DFT results

Calculations on Mg3In2Se6 (R-3m) with r2SCAN meta-GGA yield a r2SCAN high-frequency relative permittivity of 6.22.